When Zr4NiAu [P4/mcc] is calculated with r2SCAN, the Vzz at the Zr nucleus is 6.18 ×10²¹ V/m², the asymmetry parameter η of the Zr EFG tensor is 0.70, the magnitude of the Zr quadrupole coupling constant is 26.3 MHz, the highest ν_NQR(Zr) is 7.31 MHz, the Vzz at the Ni nucleus is 2.18 ×10²¹ V/m² and the asymmetry parameter η of the Ni EFG tensor is 0.00.
When ScZr2Pd2 [P4/mbm] is calculated with r2SCAN, the Vzz at the Sc nucleus is 2.83 ×10²¹ V/m², the asymmetry parameter η of the Sc EFG tensor is 0.00, the magnitude of the Sc quadrupole coupling constant is 15.1 MHz, the highest ν_NQR(Sc) is 3.23 MHz, the Vzz at the Zr nucleus is 3.40 ×10²¹ V/m² and the asymmetry parameter η of the Zr EFG tensor is 0.41.
When LaSc3Ni8 [P3m1] is calculated with r2SCAN, the Vzz at the La nucleus is -1.43 ×10²¹ V/m², the asymmetry parameter η of the La EFG tensor is 0.00, the magnitude of the La quadrupole coupling constant is 7.11 MHz and the highest ν_NQR(La) is 1.52 MHz.
We ran r2SCAN on BiGaCr2S6 [P21/m] and found that its Vzz at the Bi nucleus is -28.6 ×10²¹ V/m², its asymmetry parameter η of the Bi EFG tensor is 0.92, its magnitude of the Bi quadrupole coupling constant is 292 MHz, its highest ν_NQR(Bi) is 45.2 MHz, its Vzz at the Ga nucleus is -4.40 ×10²¹ V/m² and its asymmetry parameter η of the Ga EFG tensor is 0.85.
We ran r2SCAN+rVV10 on Cs2AgBi [Cmcm] and found that its Vzz at the Bi nucleus is -26.0 ×10²¹ V/m², its asymmetry parameter η of the Bi EFG tensor is 0.79, its magnitude of the Bi quadrupole coupling constant is 266 MHz and its highest ν_NQR(Bi) is 41.9 MHz.
When Sc2IrAgGa4 [Amm2] is calculated with r2SCAN, the Vzz at the Ag nucleus is 6.28 ×10²¹ V/m² and the asymmetry parameter η of the Ag EFG tensor is 0.31.
We ran r2SCAN+rVV10 on Ba5PbI4 [I4/m] and found that its Vzz at the Pb nucleus is 10.9 ×10²¹ V/m², its asymmetry parameter η of the Pb EFG tensor is 0.00, its Vzz at the I nucleus is 2.01 ×10²¹ V/m², its asymmetry parameter η of the I EFG tensor is 0.97, its magnitude of the I quadrupole coupling constant is 33.4 MHz and its highest ν_NQR(I) is 8.88 MHz.
When TiRhSn [P-62m] is calculated with r2SCAN, the Vzz at the Ti nucleus is 2.42 ×10²¹ V/m², the asymmetry parameter η of the Ti EFG tensor is 0.78, the magnitude of the Ti quadrupole coupling constant is 14.5 MHz, the highest ν_NQR(Ti) is 2.90 MHz, the Vzz at the Sn nucleus is 13.4 ×10²¹ V/m² and the asymmetry parameter η of the Sn EFG tensor is 0.14.
We ran r2SCAN on CaAg3Zn2 [Cmcm] and found that its Vzz at the Ca nucleus is 1.52 ×10²¹ V/m², its asymmetry parameter η of the Ca EFG tensor is 0.78, its magnitude of the Ca quadrupole coupling constant is 1.50 MHz, its highest ν_NQR(Ca) is 0.301 MHz, its Vzz at the Zn nucleus is -1.69 ×10²¹ V/m² and its asymmetry parameter η of the Zn EFG tensor is 0.93.
We ran r2SCAN on Rh4Zn3Sn [P4/mmm] and found that its Vzz at the Rh nucleus is -2.03 ×10²¹ V/m², its asymmetry parameter η of the Rh EFG tensor is 0.92, its Vzz at the Sn nucleus is 0.94 ×10²¹ V/m² and its asymmetry parameter η of the Sn EFG tensor is 0.00.
When RbYZnSe3 [Cmcm] is calculated with r2SCAN+rVV10, the Vzz at the Zn nucleus is -3.80 ×10²¹ V/m², the asymmetry parameter η of the Zn EFG tensor is 0.28, the magnitude of the Zn quadrupole coupling constant is 11.2 MHz and the highest ν_NQR(Zn) is 3.31 MHz.
When C13H19NO6 [P21] is calculated with r2SCAN+rVV10, the Vzz at the N nucleus is -8.74 ×10²¹ V/m², the asymmetry parameter η of the N EFG tensor is 0.25, the magnitude of the N quadrupole coupling constant is 4.32 MHz and the highest ν_NQR(N) is 3.51 MHz.
When RbCaPSe4 [P21/m] is calculated with r2SCAN+rVV10, the Vzz at the Rb nucleus is 2.91 ×10²¹ V/m², the asymmetry parameter η of the Rb EFG tensor is 0.61, the magnitude of the Rb quadrupole coupling constant is 9.39 MHz, the highest ν_NQR(Rb) is 4.98 MHz, the Vzz at the Ca nucleus is 1.54 ×10²¹ V/m² and the asymmetry parameter η of the Ca EFG tensor is 0.81.
When YMg11In [C2/m] is calculated with r2SCAN, the Vzz at the Y nucleus is 2.89 ×10²¹ V/m², the asymmetry parameter η of the Y EFG tensor is 0.65, the Vzz at the In nucleus is -4.88 ×10²¹ V/m², the asymmetry parameter η of the In EFG tensor is 0.09, the magnitude of the In quadrupole coupling constant is 91.2 MHz and the highest ν_NQR(In) is 15.2 MHz.
When Ni4Rh4Zn [I4/mmm] is calculated with r2SCAN, the Vzz at the Ni nucleus is -1.04 ×10²¹ V/m², the asymmetry parameter η of the Ni EFG tensor is 0.01, the magnitude of the Ni quadrupole coupling constant is 4.08 MHz, the highest ν_NQR(Ni) is 2.04 MHz, the Vzz at the Rh nucleus is 1.98 ×10²¹ V/m² and the asymmetry parameter η of the Rh EFG tensor is 0.29.
When La4Rh2In5 [P2/m] is calculated with r2SCAN, the Vzz at the Rh nucleus is 14.7 ×10²¹ V/m² and the asymmetry parameter η of the Rh EFG tensor is 0.87.
We ran r2SCAN on Ag2CrF8 [P-1] and found that its Vzz at the Ag nucleus is 16.1 ×10²¹ V/m², its asymmetry parameter η of the Ag EFG tensor is 0.64, its Vzz at the Cr nucleus is -7.27 ×10²¹ V/m², its asymmetry parameter η of the Cr EFG tensor is 0.33, its magnitude of the Cr quadrupole coupling constant is 26.4 MHz and its highest ν_NQR(Cr) is 13.4 MHz.
When YScIrO6 [P-31c] is calculated with r2SCAN, the Vzz at the Y nucleus is -1.71 ×10²¹ V/m², the asymmetry parameter η of the Y EFG tensor is 0.08, the Vzz at the Sc nucleus is 1.84 ×10²¹ V/m², the asymmetry parameter η of the Sc EFG tensor is 0.00, the magnitude of the Sc quadrupole coupling constant is 9.80 MHz and the highest ν_NQR(Sc) is 2.10 MHz.
We ran r2SCAN on MgVRh [I4/mmm] and found that its Vzz at the Mg nucleus is 0.72 ×10²¹ V/m², its asymmetry parameter η of the Mg EFG tensor is 0.00, its magnitude of the Mg quadrupole coupling constant is 3.44 MHz, its highest ν_NQR(Mg) is 1.03 MHz, its Vzz at the V nucleus is 0.48 ×10²¹ V/m² and its asymmetry parameter η of the V EFG tensor is 0.00.
When Tl3NiMn2Cl9 [P-3m1] is calculated with r2SCAN+U, the Vzz at the Ni nucleus is -0.009 ×10²¹ V/m², the asymmetry parameter η of the Ni EFG tensor is 0.00, the magnitude of the Ni quadrupole coupling constant is 0.034 MHz, the highest ν_NQR(Ni) is 0.017 MHz, the Vzz at the Mn nucleus is -0.064 ×10²¹ V/m² and the asymmetry parameter η of the Mn EFG tensor is 0.00.
When NH4ScF4 [Pnma] is calculated with r2SCAN+rVV10, the Vzz at the Sc nucleus is -3.00 ×10²¹ V/m², the asymmetry parameter η of the Sc EFG tensor is 0.07, the magnitude of the Sc quadrupole coupling constant is 15.9 MHz and the highest ν_NQR(Sc) is 3.41 MHz.
We ran r2SCAN on LaWN3 [R3m] and found that its Vzz at the La nucleus is 0.035 ×10²¹ V/m², its asymmetry parameter η of the La EFG tensor is 0.00, its magnitude of the La quadrupole coupling constant is 0.176 MHz, its highest ν_NQR(La) is 0.038 MHz, its Vzz at the W nucleus is 15.0 ×10²¹ V/m² and its asymmetry parameter η of the W EFG tensor is 0.00.
When β-Zr2O(PO4)2 is calculated with r2SCAN, the Vzz at the Zr nucleus is -11.8 ×10²¹ V/m², the asymmetry parameter η of the Zr EFG tensor is 0.13, the magnitude of the Zr quadrupole coupling constant is 50.0 MHz, the highest ν_NQR(Zr) is 15.0 MHz, the Vzz at the P nucleus is 2.64 ×10²¹ V/m² and the asymmetry parameter η of the P EFG tensor is 0.77.
We ran r2SCAN on RaTl3 [P63/mmc] and found that its Vzz at the Ra nucleus is -0.38 ×10²¹ V/m², its asymmetry parameter η of the Ra EFG tensor is 0.00, its Vzz at the Tl nucleus is 2.18 ×10²¹ V/m² and its asymmetry parameter η of the Tl EFG tensor is 0.48.
We ran r2SCAN on Mg2SiS4 [I-42m] and found that its Vzz at the S nucleus is 10.5 ×10²¹ V/m², its asymmetry parameter η of the S EFG tensor is 0.46, its magnitude of the S quadrupole coupling constant is 17.6 MHz and its highest ν_NQR(S) is 9.09 MHz.
When RbCrMo2O8 [P-3m1] is calculated with r2SCAN+U, the Vzz at the Rb nucleus is -4.44 ×10²¹ V/m², the asymmetry parameter η of the Rb EFG tensor is 0.00, the magnitude of the Rb quadrupole coupling constant is 14.3 MHz, the highest ν_NQR(Rb) is 7.17 MHz, the Vzz at the Cr nucleus is -0.24 ×10²¹ V/m² and the asymmetry parameter η of the Cr EFG tensor is 0.24.
When BaPbO2 [P21/c] is calculated with r2SCAN, the Vzz at the Ba nucleus is 6.89 ×10²¹ V/m², the asymmetry parameter η of the Ba EFG tensor is 0.25, the magnitude of the Ba quadrupole coupling constant is 39.3 MHz, the highest ν_NQR(Ba) is 19.9 MHz, the Vzz at the Pb nucleus is -34.0 ×10²¹ V/m² and the asymmetry parameter η of the Pb EFG tensor is 0.38.
We ran r2SCAN+rVV10 on NaTl2In3Br6 [C2/m] and found that its Vzz at the Na nucleus is 0.65 ×10²¹ V/m², its asymmetry parameter η of the Na EFG tensor is 0.27, its magnitude of the Na quadrupole coupling constant is 1.62 MHz, its highest ν_NQR(Na) is 0.822 MHz, its Vzz at the Tl nucleus is -3.69 ×10²¹ V/m² and its asymmetry parameter η of the Tl EFG tensor is 0.42.
We ran r2SCAN on Ag2CdGeS4 [I-42m] and found that its Vzz at the Ag nucleus is -4.62 ×10²¹ V/m², its asymmetry parameter η of the Ag EFG tensor is 0.00, its Vzz at the Cd nucleus is 7.69 ×10²¹ V/m², its asymmetry parameter η of the Cd EFG tensor is 0.00, its Vzz at the Ge nucleus is -0.042 ×10²¹ V/m² and its asymmetry parameter η of the Ge EFG tensor is 0.00.
When BaRhSn [C2/m] is calculated with r2SCAN, the Vzz at the Sn nucleus is 19.0 ×10²¹ V/m² and the asymmetry parameter η of the Sn EFG tensor is 0.91.
We ran r2SCAN on BaYPt10 [Pmmm] and found that its Vzz at the Ba nucleus is 10.8 ×10²¹ V/m², its asymmetry parameter η of the Ba EFG tensor is 0.06, its magnitude of the Ba quadrupole coupling constant is 61.6 MHz, its highest ν_NQR(Ba) is 30.8 MHz, its Vzz at the Y nucleus is 9.99 ×10²¹ V/m² and its asymmetry parameter η of the Y EFG tensor is 0.17.
When RbSrMoF6 [Imma] is calculated with r2SCAN+U, the Vzz at the Rb nucleus is -2.60 ×10²¹ V/m², the asymmetry parameter η of the Rb EFG tensor is 0.93, the magnitude of the Rb quadrupole coupling constant is 8.39 MHz, the highest ν_NQR(Rb) is 4.76 MHz, the Vzz at the Sr nucleus is 8.17 ×10²¹ V/m² and the asymmetry parameter η of the Sr EFG tensor is 0.89.